| Compound | Space group | Functional | Highest Γ-point phonon frequency of the simulation cell [1/cm] | Energy of mixing ΔE_mix (reference states: ZnO and ZnS, both in space group P63mc) [meV atom⁻¹] |
|---|---|---|---|---|
| orthorhombic Zn2SO | Pmc2_1, #26 | r²SCAN | 489.4 | 70.65 |